Computed values

Compound, Symmetry, Functional, Remark, Result
SrY2Si3O10, P-1, DFT-r2SCAN, -, unit cell volume 411.8 Å³; number of formula units Z 2
BaTi5Al3, P4/mmm, DFT-r2SCAN, -, volume of the conventional unit cell 190.9 Å³; number of formula units Z 1
intermetallic TaNb2, Fd-3m, DFT-PBEsol, -, unit cell volume 434.4 Å³; number of formula units Z 8; volume per atom 18.10 Å³
Sn3Sb4, R-3m, r2SCAN+rVV10, -, "unit-cell volume (hexagonal axes, 21 atoms) 611.1 Å³"
MoCrP, Pnma, DFT-r2SCAN, -, volume of the unit cell (Z = 4) 155.5 Å³
SbAs3Te6, Cm, r2SCANh, -, volume of the unit cell (20 atoms) 641.0 Å³
CsScF4, I-4m2, RPBE, doubtful: it relaxed to a cell whose proportions differ from the given one's by over 8%, conventional cell volume 300.6 Å³; number of atoms in the cell 12
mercury lead tin telluride (HgPb2Sn2Te5), Imm2, DFT-PBEsol, -, unit cell volume (Z = 2) 622.1 Å³
Cs6NaSbPo, P-6, r2SCAN+rVV10, -, cell volume (9 atoms) 540.9 Å³
Cd2SO, P4/mmm, DFT-PBEsol, -, cell volume 65.65 Å³; number of formula units Z 1
vanadium oxide (V2O5), C2, DFT-r2SCAN, -, cell volume (70 atoms) 812.0 Å³
silver tin antimonide (AgSnSb), F-43m, DFT-HSE06, -, unit cell volume (Z = 4) 315.1 Å³; volume per atom 26.26 Å³
rock-salt GaP, Fm-3m, DFT-r2SCAN, -, unit-cell volume 135.2 Å³; number of formula units Z 4; volume per atom 16.91 Å³
YSc3Hf4Ag4, Cm, DFT-r2SCAN, -, unit-cell volume 511.0 Å³; number of formula units Z 2
scandium aluminum gallium oxide (Sc2AlGaO6), R3, DFT-PBE, -, cell volume V (hexagonal axes) 317.7 Å³; number of formula units Z 3; volume per atom 10.59 Å³
cesium lead bromide (CsPbBr3), R-3c, MACE-MPA-0+D3(BJ) (machine-learned potential), -, unit cell volume (hexagonal axes) 1221 Å³; number of atoms in the cell 30